Calculated properties

Formula & Symmetry & Method & Remark & Result \\
\hline
orthorhombic AlIn$_{4}$Li$_{2}$As$_{3}$Se$_{4}$ & Cmc2$_{1}$ & r2SCAN+rVV10 & - & net moment per formula unit 0.00 μB \\
orthorhombic Cs-In-Bi compound Cs$_{3}$InBi$_{2}$ & Ibam & r2SCAN+rVV10 & - & net moment 0.00 μB per formula unit \\
rhombohedral TlOH & R3m & optB86b-vdW & - & magnetic moment 0.00 μB per formula unit \\
tetragonal Co-Au-Sn compound Co$_{4}$AuSn$_{5}$ & P4/mmm & LAK & another spin order may be lower & magnetic moment 4.38 μB per formula unit \\
CuMgNi2O4 & I4/mcm & r2SCAN+U & - & total spin moment 0.00 μB per formula unit \\
hexagonal Ca-Y-Pt compound Ca$_{6}$YPt$_{3}$ & P6$_{3}$mc & DFT-PBE & - & magnetic moment per formula unit 0.00 μB \\
monoclinic platinum iridium oxide (Pt$_{2}$IrO$_{6}$) & P2/m & DFT-r2SCAN & - & net magnetic moment 0.00 μB/formula unit \\
LiFeO2 & P63mc & DFT-PBE & not the ground state & net moment per formula unit 4.70 μB \\
hexagonal actinium fluoride (AcF$_{3}$) & P6$_{3}$/mmc & DFT-r2SCAN & - & total magnetic moment 0.00 μB/formula unit \\
K2MnO2 & Immm & DFT-r2SCAN & - & total spin moment 0.00 μB per formula unit \\
Ni2In2Ga & P-3m1 & DFT-PBEsol & - & net moment 0.00 μB per formula unit \\
tetragonal iron cobalt boride (Fe$_{2}$CoB$_{2}$) & P4/mbm & DFT-PBEsol & - & total spin moment per formula unit 4.21 μB \\